Computed values

Q: What does r2SCAN+rVV10 with HSE06 band edges give for I-42d CdSnAs2(101) on P-4m2 InGaSb2(100) [zincblende (110)]?
A: The valence band offset of CdSnAs2 with respect to InGaSb2 is -0.57 eV and the conduction band offset of CdSnAs2 with respect to InGaSb2 is -0.49 eV.

Task: estimate the r2SCAN+rVV10 result for a film of SrNb4O6(001) [P4/mmm] on RbCaF3(100) [Pm-3m] (remark: this method failed a lab check: work of separation).
Answer: separation work 0.90 J m-2

Task: estimate the r2SCAN+rVV10 result for Ag2Te3 [Immm].
Answer: CIELAB lightness L* 86, color coordinate a* -3, b* (CIELAB color) 12 and chroma C* 12

Task: estimate the PET-MAD-S 1.6 (machine-learned potential) result for Ti4HfN5 [I4/mmm].
Answer: wavenumber of the lowest-lying optical phonon at the Brillouin zone centre (negative if imaginary) 98.00 1/cm